First-principles data

| Formula | Space group | Functional | Remark | Result |
|---|---|---|---|---|
| B20 GaPd | - | LDA | - | magnetic moment per formula unit 0.00 μB |
| orthorhombic CoNi3Ru4 | Imm2 | vdW-DF | another spin order may be lower | net magnetic moment 1.06 μB per formula unit |
| cubic Ba2MnS6Sr | Fm-3m | OFR2 | another spin order may be lower | total spin moment 3.48 μB per formula unit |
| rhombohedral FeHf2Mn3 | R-3m | PBEsol | other calculations of this phase find no net moment | magnetic moment 3.24 μB per formula unit |
| tetragonal Co4TiZn3 | I4/mmm | r2SCAN | - | magnetic moment per formula unit 0.00 μB |
| scacchite (MnCl2) | R-3m | HSE06+D3 | D3 may have made this false; in its own antiferromagnetic order | total magnetic moment 0.00 μB per formula unit |
| orthorhombic CoFe | Pnma | HSE06 | another spin order may be lower | net moment per formula unit 4.92 μB |
| rhombohedral SbTi3ZnZr3 | R3 | r2SCAN+rVV10 | the magnetic order is undecided | total magnetic moment 0.81 μB/formula unit |